Simulation summary

1. UO2(C2O4)·3H2O (P21/c): r2SCAN+rVV10 electron effective mass along a direction 27° from [101] 38 m_e
2. beta-vanadium oxyphosphate: r2SCAN meta-GGA effective electron mass in the c direction 5.1 m_e, m_e*[010] 6.2 m_e, m_e* along a 6.4 m_e
3. ZnIn2TeSe3 (P1): r2SCAN+rVV10 electron effective mass along a direction 7° from [11−1] 0.13 m_e, electron effective mass along a direction 6° from [1−10] 0.15 m_e, electron effective mass along a direction 13° from [111] 0.18 m_e
4. Sr3CePu2N6 (C2/m): r2SCAN meta-GGA electron effective mass along a direction 16° from [10−1] 1.8 m_e, electron effective mass along a direction 26° from [101] 3.9 m_e, m_e*[010] 5.1 m_e